Simulation summary

AlHBr4 (space group C2/c) by r2SCAN+rVV10 -> energy above the hull (EAH) 58 meV/atom, atomisation energy per atom 2.86 eV/atom, density 3.42 g/cm³
CuAlTiS4 (space group Imma), at a temperature of 300 K by DFT (r2SCAN) -> phonon frequency at which cumulative κ_lat reaches 50% of the total 46 1/cm, phonon frequency at which cumulative κ_lat reaches 90% of the total 134 1/cm
BaAuZn2Ge (space group I4mm) by PBEsol + spin-orbit coupling -> ωp (E ∥ a) 4.7 eV, plasma energy along the c axis 5.3 eV
Y4BiS3 (space group I4/mmm) by HSEsol -> cell volume per atom 23.1 A^3/atom
CeRu2P2 (space group I4/mmm) by DFT (r2SCAN) -> net spin moment 0.13 Bohr magnetons per atom
Pd2Ni3In2 (space group C2/m) by DFT (PBEsol) -> cell volume per atom 14.1 A^3/atom
SrPd4Pt (space group Cmmm) by DFT (r2SCAN) -> lightness (L*) 82, a* value 0.00, CIELAB b* 2, C* (CIELAB color) 2
CsIrTe2 (space group R3m) by r2SCAN+rVV10 -> theoretical Eg 1.17 eV
lithium vanadium disulfide (LiVS2) (space group P6_3/mmc), temperature: 300 by Boltzmann equation in r2SCAN (remark: without scattering by spins) -> r2SCAN BTE lattice thermal conductivity at 300 K, averaged over x, y and z 12.45 W m⁻¹ K⁻¹, minimum over directions of the r2SCAN lattice thermal conductivity (LTC) at 300 K 3.53 W m⁻¹ K⁻¹, maximum-to-minimum directional phonon thermal conductivity ratio at 300 K from the r²SCAN functional 4.8
orthorhombic AgCNS (space group Pnnm), +2% uniaxial strain along [001], other dimensions held by AM05 -> theoretical minimum direct band gap 2.601 eV
potassium metaniobate (KNbO3) (space group R-3) by r2SCANh -> electronic contribution to the dielectric constant 3.46, lowest optical phonon frequency ω_opt(Γ) 119 1/cm, maximum zone-center phonon frequency with LO-TO splitting 818 1/cm; vs measured: KNbO3 (Amm2): electronic permittivity = 4.5 (single crystal, at 1060 nm, square of refractive index at 1.06 um)
junction between Ga0.875In0.125As and MgS, pseudomorphic on GaAs(110) by HSE06 + spin-orbit coupling (remark: this method failed a lab check: barrier for electrons) -> conduction band offset (MgS relative to Ga0.875In0.125As) 0.697 eV
Im-3m Fe(100) on R-3m KNdTe2(10-11), fit 2 by r2SCAN+rVV10 (remark: this method failed a lab check: work of separation) -> ideal work of separation 0.861 J/m2
amorphous Sb57Te43 by r2SCAN+rVV10 (remark: a learned potential made the glass) -> density 6.00 g/cm³
B2 ZrZn by HSE06 + spin-orbit coupling -> thermopower S (undoped, T = 300 K) 35 μV K⁻¹, thermopower S (undoped, T = 600 K) 34 μV K⁻¹, thermopower S (undoped, T = 900 K) 21 μV K⁻¹
In2TeSe4 (space group I4/m) by r2SCAN+rVV10 -> In root mean square displacement (1D RMSD) at 298 K 0.129 Å, Te root mean square displacement (1D RMSD) at 298 K 0.122 Å, Se root mean square displacement (1D RMSD) at 298 K 0.121 Å
K2ZnCl4 (space group Pnma) by r2SCAN+rVV10 -> m*_DOS (electrons) 0.45 mₑ, conduction band effective density of states Nc at 300 K 7.7e+18 per cm³, energy separation to the next conduction band 0.76 eV, mh 1.6 mₑ, hole DOS effective mass 3.0 mₑ, effective density of states in the valence band at 300 K 1.3e+20 per cm³
Li8PbO6 (space group R-3), O vacancy by DD-RSH-CAM (remark: further charges may be stable) -> transition level ε(2+/0) measured from the VBM 3.25 eV, transition level ε(2+/0) measured down from the CBM 2.60 eV
Mg3P2O8 (space group Cmce), -1% isotropic strain within the (001) plane by HSE06+BSE -> exciton binding energy (lowest direct state) 0.920 eV, real part of the complex refractive index at 589 nm with excitonic effects 1.707; vs measured: unstrained Mg3P2O8 (farringtonite, P21/c): refractive index = 1.544 (at 589 nm, middle principal value, natural mineral)
wurtzite GaN (space group P63mc), (11-20) surface, ending in GaN over GaN, from the bulk band edges by hybrid DFT (HSE06) -> surface ionisation energy 6.46 eV; vs measured: GaN (P63mc): surface ionisation energy = 7.5 eV (p-type; sum of electron affinity and band gap)
SrIrGe2 (space group R-3m) by vdW-DF3-opt1 (remark: without LO-TO splitting) -> highest-frequency Γ mode without LO–TO splitting 199 1/cm
CuAu4Al (space group Cmmm) by DFT (r2SCAN) -> lightness (L*) 88, a* value 5, CIELAB b* 9, C* (CIELAB color) 10
Mg4PdTl (space group I422) by PET-OMat-S (machine-learned potential) -> lowest Γ-point phonon frequency excluding acoustic modes (imaginary reported as negative) 65.20 1/cm
C12H4I4O2S4 (space group P-1), at 1.5 GPa by rVV10 -> theoretical Eg 0.00 eV
ErMn2O5 (space group Pbam) by r2SCAN+U -> elastic stiffness constant C11 211 GPa, elastic stiffness constant C12 114 GPa, elastic stiffness constant C13 124 GPa, elastic stiffness constant C22 376 GPa, elastic stiffness constant C23 124 GPa, elastic stiffness constant C33 382 GPa
Mn3TiO8 (space group P63mc) by r2SCAN+U -> μ_Mn 2.65 Bohr magnetons, μ_Ti 0.05 Bohr magnetons
AgCuSn2Se4 (space group Fmm2) by r2SCAN+rVV10 -> unscreened intraband plasma energy 2.98 eV, minimum unscreened ħω_p over polarizations 1.28 eV, first (lowest) plasmon energy 15.55 eV, αs (opaque sample) 63 %, width of the energy range where the principal components of Re ε differ in sign 0.52 eV
ScMn6Ge6 (space group Immm) by DFT (r2SCAN) -> plasma energy 3.00 eV, root mean square (RMS) electron velocity on the Fermi surface 3.49 ×10⁵ m/s, resistivity–mean free path product (ρλ) 21.9 ×10⁻¹⁶ Ω m², min. plasma freq. 2.51 eV, largest principal plasma frequency 3.80 eV, ρλ product along the best axis 15.9 ×10⁻¹⁶ Ω m²
ZnGeSiO5 (space group C2/c) by r2SCAN+rVV10 -> cell volume per atom 10.6 A^3/atom
Ti3Ni3GeSi2 (space group P-62m), constrained to the Ti3Pd3GeSi2 lattice by DFT (r2SCAN) -> mean nearest-neighbour (NN) spacing 2.512 Å, average Ni-site bond length (12 nearest neighbors) 2.792 Å
Mg3RuPt12 (space group P4/mmm) by DFT (r2SCAN) -> net spin moment 0.00 Bohr magnetons per atom
RhSnAs (space group P2_1/c) by DFT (r2SCAN) -> absorption cross section per unit volume of a small sphere in water from 400 to 700 nm 11 μm²/μm³, absorption cross section per unit volume of a small sphere in water from 700 to 1350 nm 6.9 μm²/μm³